According to r2SCAN+DMFT at 600 K with a fixed double counting, paramagnetic, with an assumed rate for phonons, CaMn$_2$Ge$_2$ (I4/mmm) has an electrical resistivity at 600 K from dynamical mean-field theory of 334 μΩ·cm.
According to DFT (r2SCAN), CaY2Cu2 (P4/mbm) has an ε′(633 nm) of -9.0 and an imaginary part of the relative permittivity at 633 nm of 9.8.
According to DFT (r2SCAN), ordered Sc$_2$CuGa$_{0.5}$Al$_{0.5}$ (R-3m) has an average Bader volume per Sc atom of 12.0 Å^3, an average Bader volume per Cu atom of 22.3 Å^3, an average Bader volume per Ga atom of 28.0 Å^3 and an average Bader volume per Al atom of 24.9 Å^3.
According to DFT (r2SCAN), CsLiFeCrV$_2$O$_9$ (P2$_1$/m) has an incompressibility of 59 GPa.